Simulation summary

We ran r²SCAN on Hf$_2$IrGe$_2$ (space group C2/m) and found that its volume per atom is 17.6 Å³ per atom. When Sc$_5$GeTe$_5$ (space group C2/m) is calculated with r2SCAN+rVV10, the elastic stiffness C46 is 0.3 GPa. We ran r2SCAN+rVV10 on indium gallium zinc oxide glass (Ga/(In+Ga+Zn) = 0.4, Zn/(In+Ga+Zn) = 0.17) (remark: a learned potential made the glass) and found that its amorphous limit of thermal conductivity (Cahill–Pohl) at room temperature is 0.93 W/mK, its high-temperature amorphous limit of thermal conductivity (Cahill–Pohl) is 1.0 W/mK, its longitudinal sound velocity is 5.03 km s⁻¹ and its shear-wave velocity V$_S$ is 2.54 km s⁻¹. When rhombohedral Mo$_3$Te$_4$(10$\bar{1}$1) covered by cubic Na(111) is calculated with r2SCAN+rVV10, the work of separation is 1.28 J/m^2, the shortest film–substrate distance is 2.72 angstrom and the Φ(Na) − Φ(Mo$_3$Te$_4$) is -2.38 eV.